Computed values

[DFT (r2SCAN)] Co12Y2P7 (0001) surface [P-6], outermost layer YCo6P4, subsurface YCo6P3: work function = 4.48 eV
[DFT (PBEsol)] CaPdBi, (100) film, about 11 Å thick (on the ordered crystal's own axes), with Sb for the outermost Bi: work function = 3.99 eV
[DFT (r2SCAN)] Pt2DyGe2 (001) surface [P4/nmm], outermost layer Dy, subsurface Pt: work function = 3.07 eV
[DFT (r2SCAN)] Ni5Zn2Al [I4/mmm], (101) surface, ending in half a plane of Ni over Ni and Zn: work function = 4.55 eV
[OFR2] HfGe [Fm-3m], (001) surface, 5.4 Å film (remark: doubtful): work function = 4.43 eV
[DFT (r2SCAN)] Zn9Ag2Y3 (001) surface [Immm], outermost layer YAg2Zn, subsurface 2 Zn: work function = 3.62 eV
[DFT (r2SCAN)] Sc3Zn2Ga [P4/mmm], (110) surface, 9.3 Å film: work function = 3.98 eV
[r²SCAN+rVV10] InWO4 (010) surface [Cmmm], 3.5 Å thick film: work function = 4.18 eV
[DFT (PBEsol)] MnCrTiC (110) surface [P4/nmm]: work function = 4.68 eV
[optB88-vdW] In3PdRu2Sc3 (10-10) surface [P-62m], 6.6 Å thick film: work function = 3.89 eV
[DFT (r2SCAN)] Zn2PdCa2 (101) surface [Immm], outermost layer Ca, subsurface Pd: work function = 2.88 eV
[r²SCAN+rVV10] Nb5Se2 (001) surface [I4/mmm], outermost layer Se, subsurface Nb: work function = 4.14 eV
[DFT (r2SCAN)] MoSi2 (102) surface [Pnma]: work function = 4.53 eV [observed: MoSi2 (I4/mmm): work function 4.5 eV]
[DFT (r2SCAN)] Pd3La7 (0001) surface [P63mc], outermost layer La, subsurface 3 Pd: work function = 2.58 eV
[DFT (r2SCAN)] Cr3Cu2GeS8 (01-12) surface [R-3m], outermost layer half a plane of Cu, subsurface Cr2S4: work function = 5.79 eV
[DFT (r2SCAN)] Mn2Sb3Te (101) surface [Pm], outermost layer half a plane of Te, subsurface Sb: work function = 4.76 eV
[r²SCAN+SOC] SnRhIrLaP (100) surface [P4/nmm], 6.2 Å thick film: work function = 3.95 eV
[DFT (r2SCAN)] Pd20Y3P6 (100) surface [Fm-3m], outermost layer 4 Pd, subsurface 4 Pd and P: work function = 4.68 eV
[DFT (r2SCAN)] FeCo3 [P4/mmm], (100) surface, ending in 2 Co over FeCo: work function = 3.93 eV
[DFT (r2SCAN)] Sc5As2Se (100) surface [Pnma], outermost layer 2 Sc, subsurface Se: work function = 3.47 eV
[DFT (r2SCAN)] CuHfSi (210) surface [Pnma]: work function = 4.33 eV
[DFT (r2SCAN)] AlNi4Zr5 (100) surface [P4/m], outermost layer half a plane of Zr, subsurface Ni: work function = 3.93 eV
[r²SCAN+D3(BJ)] Zn2AgPd (110) surface [Fm-3m], 6.5 Å thick film: work function = 4.63 eV
[DFT (PBEsol)] IrTaHf2 (110) surface [P4/mmm], 9.2 Å thick film: work function = 4.20 eV